Compound; Symmetry; Theory; Remark; Result
monoclinic AgBr6CsLa; C2; r²SCAN+rVV10; -; "hole mass (along b) 13 m_e; hole mass (along [101]) 28 m_e"
SnO2–In2O3 glass (73.4 mol% SnO2, 26.6 mol% In2O3); -; r²SCAN+rVV10; a learned potential made the glass; "density 6.627 g/cm³; Young's modulus 116.690 GPa; mean coordination of the cations 5.757; mean bond length 2.103 Å; formation energy -1.757 eV/atom"
ZrIr3 (100)/HoNiSb (100) interface; -; r²SCAN+rVV10; -; "shortest distance across 2.44 Å; interface dipole 1.33 eV"
La3Au9Ga2; Immm; DFT (r2SCAN); -; "nearest neighbours (Au–Ga) 2.64 Å; nearest neighbours (Au–Au) 2.73 Å; nearest neighbours (La–Au) 3.25 Å"